Simulation summary

[MACE-MPA-0 (machine-learned potential)] Na2TiTeO6 (R-3): unit cell volume (hexagonal axes, Z = 3) = 343.7 Å³
[optB86b-vdW] 1T-TiSeS: unit cell volume = 60.66 Å³, number of atoms in the cell = 3
[r2SCAN+U] CuAs2O4 (P42/mbc): unit cell volume = 415.2 Å³, number of formula units Z = 4
[PET-OMAD-S (machine-learned potential)] InAl4P3As2 (Imm2): unit cell volume (20 atoms) = 446.3 Å³
[GGA-PBEsol] Sc2MnRh3 (Cmmm): unit cell volume (Z = 2) = 182.6 Å³, volume per atom = 15.22 Å³
[GGA-PBEsol] Cd3S2Se (P3m1): unit cell volume (Z = 2) = 310.8 Å³
[mBEEF] Pd2AuCoSn4 (P-3m1): unit cell volume = 155.1 Å³, number of formula units Z = 1
[PET-MAD-S 1.6 (machine-learned potential)] CsAlSi (P-6m2): unit cell volume (3 atoms) = 97.14 Å³, volume per atom = 32.38 Å³
[r2SCAN+rVV10] Nb2NiAl3 (R-3m): unit cell volume (hexagonal axes) = 265.2 Å³, number of formula units Z = 3
[PBE+D3(BJ)] MgSnO3 (P4mm): unit cell volume (5 atoms) = 69.49 Å³, volume per atom = 13.90 Å³
[r²SCAN] MgAuAs (F-43m): unit cell volume = 240.8 Å³, number of formula units Z = 4
[r²SCAN] InGa2PAs2 (P3m1): unit cell volume (6 atoms) = 142.5 Å³, volume per atom = 23.75 Å³
[GGA-PBE] Ge-II: unit cell volume = 77.12 Å³, number of atoms in the cell = 4
[r2SCAN+rVV10] BaCaP4O12 (P21/c): unit cell volume = 997.2 Å³, number of formula units Z = 4
[r²SCAN] Ta8Os (I4/mmm): unit cell volume (Z = 2) = 314.6 Å³, volume per atom = 17.48 Å³
[r²SCAN] Ga2AlN3 (Imm2): unit cell volume = 132.6 Å³, number of atoms in the cell = 12
[r²SCAN] PbPtO4 (I41md): unit cell volume (24 atoms) = 299.5 Å³
[GGA-PBEsol] RuAl2 (I4/mmm): unit cell volume = 82.66 Å³, number of atoms in the cell = 6
[r²SCAN] MgHfCuZn (F-43m): unit cell volume (Z = 4) = 260.8 Å³
[r²SCAN] YAu3Ga2 (C2/m): unit cell volume (Z = 4) = 453.8 Å³, volume per atom = 18.91 Å³
[PBEsol+D3(BJ)-ATM] Ga3Al3P4N2 (P3m1): unit cell volume = 197.6 Å³, number of formula units Z = 1
[GGA-PBEsol] Al4SnSiSe2 (I-4): unit cell volume (16 atoms) = 398.9 Å³, volume per atom = 24.93 Å³
[r²SCAN] ZrNb3Mn6Fe2 (P3m1): unit cell volume = 170.8 Å³, number of atoms in the cell = 12, volume per atom = 14.23 Å³
[rVV10] Sn2TeS6 (P-31m): unit cell volume = 218.8 Å³, number of atoms in the cell = 9